Task: estimate the r²SCAN result for MnRhAs in P-62m.
Answer: heat capacity at constant pressure at 300 K 73.8 J/(mol K), specific heat at 300 K 0.317 J/(g K) and electrons part of heat capacity 0.9 J/(mol K)

Task: estimate the r2SCAN+rVV10 result for amorphous Al₁₂.₇Hf₈.₇Si₈.₇Zr₆.₂O₅₇.₉N₅.₇ (remark: a learned potential made the glass).
Answer: vibrational entropy at 300 K 1.94 k_B per atom and zero-point energy 84.7 meV/atom

Task: estimate the r2SCAN+rVV10 result for monoclinic AgCdInS₃ in Cm, #8.
Answer: isochoric heat capacity (50 K) 55.2 J/(mol K), isochoric heat capacity (100 K) 91.2 J/(mol K), isochoric heat capacity (200 K) 127.2 J/(mol K), isochoric heat capacity (298 K) 138.6 J/(mol K), isochoric heat capacity (600 K) 146.4 J/(mol K) and isochoric heat capacity (1000 K) 148.8 J/(mol K)

Task: estimate the r²SCAN result for monoclinic ScTaO₄ in P2₁/c, #14.
Answer: vibrational entropy (50 K) 6.6 J/(mol K), vibrational entropy (100 K) 24.6 J/(mol K), vibrational entropy (200 K) 69.6 J/(mol K), vibrational entropy (298 K) 109.8 J/(mol K), vibrational entropy (600 K) 199.2 J/(mol K) and vibrational entropy (1000 K) 271.8 J/(mol K)

Q: What does r²SCAN give for tetragonal CaAg₂Si₂ in P4/nmm, #129?
A: The energy above hull is 157 meV/atom, the cohesive energy is 3.58 eV/atom, the states at Fermi level is 0.36 per eV per atom, the unenhanced Sommerfeld coefficient is 4.30 mJ/(mol K²) and the density is 5.37 g/cm³.

Q: What does r²SCAN give for orthorhombic La₂Zn₃Sn₆ in Cmcm, #63?
A: The energy above hull is 0.0 meV/atom, the cohesive energy is 3.34 eV/atom, the states at Fermi level is 0.24 per eV per atom, the unenhanced Sommerfeld coefficient is 6.4 mJ/(mol K²), the density is 7.14 g/cm³ and the formation energy with spin-orbit coupling is -0.446 eV/atom.

Q: What does r2SCAN+rVV10 give for Cs4PbCl6 in R-3c?
A: The isochoric heat capacity (50 K) is 163 J/(mol K), the isochoric heat capacity (100 K) is 233 J/(mol K), the isochoric heat capacity (200 K) is 263 J/(mol K), the isochoric heat capacity (298 K) is 268 J/(mol K), the isochoric heat capacity (600 K) is 273 J/(mol K) and the isochoric heat capacity (1000 K) is 274 J/(mol K).

Q: What does r2SCAN+rVV10 give for monoclinic Cu₂HgGeTeSe₃ in Cm, #8?
A: The vibrational entropy (50 K) is 60.0 J/(mol K), the vibrational entropy (100 K) is 139.2 J/(mol K), the vibrational entropy (200 K) is 254.4 J/(mol K), the vibrational entropy (298 K) is 328.8 J/(mol K), the vibrational entropy (600 K) is 464.8 J/(mol K) and the vibrational entropy (1000 K) is 566.4 J/(mol K).